Calculated properties

TiSiC2 [P3m1] was studied in DFT-PBEsol, where its low-frequency dielectric constant equals 20.
Within DFT-r2SCAN, CuFeSeS [I-4m2] is found to have a net spin moment of 0.0 μB per atom.